Computed values

formula & space group & system & method & remark & result \\
\hline
orthorhombic C$_4$H$_{16}$Cl$_6$N$_2$Sn & Pnnm, no. 58 & - & r²SCAN+rVV10 & - & hole mass (along c) 0.93 m_e; hole mass (along a) 47 m_e \\
ScPtGaGe & Amm2 & - & DFT (r2SCAN) & - & plasma frequency 3.72 eV; rms Fermi velocity 4.75 ×10⁵ m/s; resistivity times mean free path 20.6 ×10⁻¹⁶ Ω m²; lowest plasma frequency 3.20 eV; highest plasma frequency 4.16 eV; resistivity times mean free path along best axis 16.2 ×10⁻¹⁶ Ω m² \\
orthorhombic NbCr$_2$B$_4$ & Immm, no. 71 & - & DFT (r2SCAN) & - & interband ε2 (0.5 eV) 57; interband ε2 (0.75 eV) 48; interband ε2 (1 eV) 43; interband ε2 (1.25 eV) 36; interband ε2 (1.5 eV) 30; interband ε2 (2 eV) 21 \\
LiSc2TaN4 & Fmm2 & - & DFT (r2SCAN) & - & electron mass (along a) 0.34 m_e; electron mass (along c) 0.35 m_e; electron mass (along b) 4.6 m_e \\
cubic Ca$_3$GaO & Pm-3m, no. 221 & - & PET-OMAD-S (machine-learned potential) & - & volume 21 Å³/atom \\
Cu3TaSe2S2 & Cmm2 & holes & r²SCAN+SOC & - & highest power factor over relaxation time (with a coefficient of at least 100 microvolt per K, 300 K) 14 ×10¹⁰ W/(m K² s) \\
orthorhombic CsMg$_2$Cd$_2$As$_3$ & Pmmm, no. 47 & - & DFT (LDA) & doubtful: it includes the strain energy of another functional's geometry & energy of formation -0.5 eV/atom \\
CuAu-I ordered In$_{0.5}$Ga$_{0.5}$As & - & pair made of Sn replacing In and Sn replacing In, chemically ordered alloy & hybrid DFT (HSE06) & Sn_In–Sn_In(+2) can rearrange into a lower defect & binding energy (positive if they attract) (Sn_In(+1) + Sn_In(+1) → Sn_In–Sn_In(+2)) -0.26 eV \\